r²SCAN predicts that Ti<sub>4</sub>FeZn intermetallic (P4/mmm, tetragonal) has a volume of the conventional unit cell of 90.36 Å³, a number of formula units Z of 1 and a volume per atom of 15.06 Å³.
WC gives TiNb intermetallic (Pm-3m, cubic) a volume of the conventional unit cell of 33.57 Å³, a number of atoms in the cell of 2 and a volume per atom of 16.79 Å³.
GGA-PBEsol gives Mg<sub>2</sub>Al intermetallic (P-62m, hexagonal) a cell volume V (Z = 3) of 182.5 Å³.
PET-OMat-S (machine-learned potential) gives Nb<sub>5</sub>W<sub>2</sub> intermetallic (I4/mmm, tetragonal) a unit cell volume of 246.4 Å³ and a number of atoms in the cell of 14.
PET-OMat-S (machine-learned potential) gives Hf<sub>2</sub>Zr<sub>2</sub>Co<sub>4</sub>ZnCd (C2, monoclinic) a unit cell volume of 326.8 Å³, a number of formula units Z of 2 and a volume per atom of 16.34 Å³.
HSE predicts that CaSnS2 (P4/mmm) has a conventional cell volume of 95.67 Å³ and a number of formula units Z of 1.
PBE+D3(BJ) predicts that PbZrO<sub>2</sub>Br<sub>2</sub> (P4mm, tetragonal) has a unit-cell volume (Z = 1) of 122.8 Å³.
r²SCAN predicts that Pd5Co (P4/mmm) (remark: not the ground state) has a cell volume (6 atoms) of 86.15 Å³.
r2SCAN+U predicts that mcbirneyite (copper(II) orthovanadate) has a unit-cell volume of 155.1 Å³ and a number of formula units Z of 1.
GGA-PBEsol predicts that zirconium germanate (Cmmm, orthorhombic) has a unit cell volume (Z = 2) of 133.6 Å³.
r2SCAN+D4 gives Al<sub>2</sub>SbAs (I-42d, tetragonal) a volume of the conventional unit cell of 411.5 Å³, a number of formula units Z of 4 and a volume per atom of 25.72 Å³.
SevenNet-l3i5 (machine-learned potential) gives platinum(II,IV) oxide (Pm-3n, cubic) a volume of the conventional unit cell (14 atoms) of 182.4 Å³.
r²SCAN gives Fe2Rh (Cmcm) a unit-cell volume (Z = 4) of 154.7 Å³.
r²SCAN gives Sc<sub>4</sub>PS<sub>3</sub> (Pm-3m, cubic) a unit-cell volume (Z = 1) of 144.1 Å³.
PET-OMAD-S (machine-learned potential) gives Ag2HgSnS2Se2 (P1) a unit cell volume of 613.1 Å³, a number of formula units Z of 3 and a volume per atom of 25.55 Å³.
GGA-PBEsol predicts that Ni<sub>2</sub>GeSi (P2<sub>1</sub>/m, monoclinic) has a unit cell volume (8 atoms) of 99.82 Å³.
r²SCAN gives V<sub>5</sub>CN<sub>4</sub> (P-6m2, hexagonal) a conventional cell volume (10 atoms) of 86.20 Å³.
r2SCAN+U gives hexagonal tungsten bronze iron(III) fluoride a cell volume of 713.3 Å³ and a number of formula units Z of 12.
r²SCAN predicts that GeSeO (P31) has a unit cell volume of 189.9 Å³ and a number of atoms in the cell of 9.
GGA-PBE gives bcc ruthenium a cell volume V (2 atoms) of 28.41 Å³.
DFT-LDA predicts that Cd<sub>3</sub>Hg<sub>2</sub>Te<sub>5</sub> (cadmium mercury telluride) (Imm2, orthorhombic) has a cell volume of 673.9 Å³, a number of formula units Z of 2 and a volume per atom of 33.69 Å³.
r²SCAN predicts that Y<sub>4</sub>Mg<sub>3</sub>Co<sub>2</sub> intermetallic (P2/m, monoclinic) has a unit cell volume (9 atoms) of 218.5 Å³.
WC gives nickel (Fm-3m, cubic) a unit-cell volume (4 atoms) of 41.87 Å³.
HSE predicts that Al2O3 (Cmc21) has a conventional cell volume (Z = 4) of 263.6 Å³.
HSE predicts that LaScCo<sub>4</sub>Ni<sub>2</sub>C<sub>2</sub> (I4/mmm, tetragonal) has a cell volume V (Z = 2) of 235.1 Å³.
r²SCAN predicts that alpha-tin monoxide (P4/nmm, tetragonal) has a volume of the unit cell of 71.60 Å³ and a number of atoms in the cell of 4.
SevenNet-l3i5 (machine-learned potential) gives Ba2CaHf2ZrO9 (Amm2) a unit cell volume of 442.0 Å³ and a number of atoms in the cell of 30.
r²SCAN gives SrLa<sub>2</sub>SnO<sub>6</sub> (strontium lanthanum tin oxide) (R-3, rhombohedral) a unit cell volume (hexagonal axes) of 470.6 Å³ and a number of atoms in the cell of 30.
r2SCAN+D3(BJ) gives Sn<sub>2</sub>S<sub>3</sub>Se (C2/m, monoclinic) a unit cell volume of 573.9 Å³ and a number of formula units Z of 4.
r²SCAN predicts that HoAu (Pm-3m) has a unit cell volume (Z = 1) of 44.92 Å³.
r2SCAN+rVV10 predicts that CrUO6 (C2/m) has a unit cell volume of 465.9 Å³, a number of formula units Z of 4 and a volume per atom of 14.56 Å³.
r²SCAN gives HfAuSi (hafnium gold silicide) (Cmcm, orthorhombic) a unit-cell volume (12 atoms) of 205.2 Å³.